First-principles data

Crystal  Space group  Method  Result
Ba2Cu(OH)6  P21/c  r²SCAN  single-crystal elastic constant C11 75.7 GPa; single-crystal elastic constant C12 40.9 GPa; single-crystal elastic constant C13 28.7 GPa; single-crystal elastic constant C22 81.8 GPa; single-crystal elastic constant C23 42.2 GPa; single-crystal elastic constant C33 86.3 GPa
triclinic CdCON2H4Cl2  P-1, no. 2  r2SCAN+rVV10  single-crystal elastic constant C44 11.3 GPa; single-crystal elastic constant C55 8.0 GPa; single-crystal elastic constant C66 6.5 GPa; single-crystal elastic constant C14 -1.0 GPa; single-crystal elastic constant C15 -3.2 GPa; single-crystal elastic constant C16 0.0 GPa
Ti3VFe8  R3m  r²SCAN  single-crystal elastic constant C11 269 GPa; single-crystal elastic constant C12 89.2 GPa; single-crystal elastic constant C13 71.1 GPa; single-crystal elastic constant C33 290 GPa; single-crystal elastic constant C44 75.2 GPa; single-crystal elastic constant C14 -25.3 GPa
orthorhombic Sc2HfRu3Si3  Amm2, no. 38  r²SCAN  single-crystal elastic constant C44 114 GPa; single-crystal elastic constant C55 137 GPa; single-crystal elastic constant C66 135 GPa
LaY2Co2  C2/c  r²SCAN  single-crystal elastic constant C44 18.6 GPa; single-crystal elastic constant C55 14.7 GPa; single-crystal elastic constant C66 33.8 GPa; single-crystal elastic constant C15 -6.1 GPa; single-crystal elastic constant C25 -4.6 GPa; single-crystal elastic constant C35 2.5 GPa
triclinic RhSi3P2  P1, no. 1  r²SCAN  single-crystal elastic constant C24 -37.5 GPa; single-crystal elastic constant C25 -22.5 GPa; single-crystal elastic constant C26 14.3 GPa; single-crystal elastic constant C34 10.2 GPa; single-crystal elastic constant C35 12.1 GPa; single-crystal elastic constant C36 -9.7 GPa
orthorhombic Hf2ZrIr2CuAl3  Amm2, no. 38  r²SCAN  single-crystal elastic constant C11 197 GPa; single-crystal elastic constant C12 141 GPa; single-crystal elastic constant C13 144 GPa; single-crystal elastic constant C22 271 GPa; single-crystal elastic constant C23 98.9 GPa; single-crystal elastic constant C33 270 GPa
monoclinic Ba2SnBiP  P2_1/m, no. 11  r2SCAN+rVV10  single-crystal elastic constant C46 5.5 GPa
orthorhombic La4Si7  C222_1, no. 20  r²SCAN  single-crystal elastic constant C44 51.4 GPa; single-crystal elastic constant C55 32.2 GPa; single-crystal elastic constant C66 44.6 GPa
Cd5TeSe4  P3m1  r2SCAN+rVV10  single-crystal elastic constant C11 70.4 GPa; single-crystal elastic constant C12 44.2 GPa; single-crystal elastic constant C13 37.5 GPa; single-crystal elastic constant C33 80.2 GPa; single-crystal elastic constant C44 11.6 GPa; single-crystal elastic constant C14 -0.6 GPa
orthorhombic Pb3O2I2  Pnma, no. 62  r2SCAN+rVV10  single-crystal elastic constant C11 36.4 GPa; single-crystal elastic constant C12 18.1 GPa; single-crystal elastic constant C13 14.6 GPa; single-crystal elastic constant C22 76.2 GPa; single-crystal elastic constant C23 18.6 GPa; single-crystal elastic constant C33 27.3 GPa
orthorhombic Ni3IrGe2  Pmc2_1, no. 26  r²SCAN  single-crystal elastic constant C44 49.0 GPa; single-crystal elastic constant C55 82.0 GPa; single-crystal elastic constant C66 58.0 GPa
rhombohedral BiZnO3  R3, no. 146  r²SCAN  single-crystal elastic constant C15 -20.2 GPa
orthorhombic Ru2ZnP  Cmcm, no. 63  r²SCAN  single-crystal elastic constant C44 101 GPa; single-crystal elastic constant C55 114 GPa; single-crystal elastic constant C66 48.1 GPa
monoclinic AgZn2  C2/m, no. 12  r²SCAN  single-crystal elastic constant C11 164 GPa; single-crystal elastic constant C12 72.8 GPa; single-crystal elastic constant C13 81.6 GPa; single-crystal elastic constant C22 149 GPa; single-crystal elastic constant C23 80.6 GPa; single-crystal elastic constant C33 135 GPa
tetragonal TiV4W5  P4/mmm, no. 123  r²SCAN  single-crystal elastic constant C11 343 GPa; single-crystal elastic constant C12 200 GPa; single-crystal elastic constant C13 188 GPa; single-crystal elastic constant C33 341 GPa; single-crystal elastic constant C44 40.3 GPa; single-crystal elastic constant C66 36.6 GPa
Ru4AuAl5  P4/mmm  r²SCAN  single-crystal elastic constant C11 321 GPa; single-crystal elastic constant C12 157 GPa; single-crystal elastic constant C13 129 GPa; single-crystal elastic constant C33 336 GPa; single-crystal elastic constant C44 103 GPa; single-crystal elastic constant C66 128 GPa
ErVB4  Pbam  r²SCAN  single-crystal elastic constant C44 227 GPa; single-crystal elastic constant C55 223 GPa; single-crystal elastic constant C66 238 GPa
triclinic NbV2O6  P1, no. 1  r2SCAN+U  single-crystal elastic constant C45 6.0 GPa; single-crystal elastic constant C46 -2.8 GPa; single-crystal elastic constant C56 9.6 GPa
orthorhombic SrPd2Si  Pmmn, no. 59  r²SCAN  single-crystal elastic constant C44 17.3 GPa; single-crystal elastic constant C55 5.5 GPa; single-crystal elastic constant C66 37.5 GPa
C22H24O4S2  P-1  r2SCAN+rVV10  single-crystal elastic constant C44 3.2 GPa; single-crystal elastic constant C55 6.5 GPa; single-crystal elastic constant C66 4.1 GPa; single-crystal elastic constant C14 -2.0 GPa; single-crystal elastic constant C15 -1.5 GPa; single-crystal elastic constant C16 1.6 GPa
tetragonal Y2CuAg3  P4mm, no. 99  r²SCAN  single-crystal elastic constant C11 103 GPa; single-crystal elastic constant C12 66.1 GPa; single-crystal elastic constant C13 70.0 GPa; single-crystal elastic constant C33 134 GPa; single-crystal elastic constant C44 19.5 GPa; single-crystal elastic constant C66 64.3 GPa
K2Mn2C12O12·2H2O  P21/c  r2SCAN+rVV10  single-crystal elastic constant C11 65.3 GPa; single-crystal elastic constant C12 21.6 GPa; single-crystal elastic constant C13 41.3 GPa; single-crystal elastic constant C22 54.1 GPa; single-crystal elastic constant C23 29.4 GPa; single-crystal elastic constant C33 106 GPa
tetragonal BaCu2P2  I4/mmm, no. 139  r²SCAN  single-crystal elastic constant C11 151 GPa; single-crystal elastic constant C12 21.8 GPa; single-crystal elastic constant C13 57.3 GPa; single-crystal elastic constant C33 81.9 GPa; single-crystal elastic constant C44 47.2 GPa; single-crystal elastic constant C66 31.2 GPa